DFT results

## Rb2KFeF6 (P2_1/c)
DFT (PBEsol) results
maximum on-site magnetic moment: 3.90 Bohr magnetons
saturation magnetisation μ_0M_s: 0.00 T
energy by which FM order is favored over the best competing order: -1 meV per magnetic atom

## Rb3NiO3 (Amm2)
DFT (r2SCAN) results
total magnetic moment per atom: 0.00 Bohr magnetons per atom

## ScAl2GaN4 (R-3m)
DFT (PBEsol) results
lowest optical phonon frequency at Γ (imaginary shown as negative): 125.7 cm^-1
average lattice thermal conductivity at room temperature: 11.31 W m-1 K-1
in-plane (⊥ c) lattice thermal conductivity at room temperature: 13.57 W m-1 K-1
κL along the c axis at room temperature: 6.786 W m-1 K-1
lattice thermal conductivity (κxx + κyy + κzz)/3 at room temperature with one isotope per element: 11.35 W m-1 K-1

## TlAlSe2 (I4/mcm)
r2SCAN+rVV10 results
m*_DOS,e: 0.31 mₑ
electron effective mass in the lightest direction: 0.18 mₑ
electron effective mass in the heaviest direction: 0.42 mₑ
interband spacing to the next-higher band at the electron band edge: 3.08 eV
valence-band DOS effective mass: 1.28 mₑ
effective hole mass mh* along the direction of smallest mass: 0.40 mₑ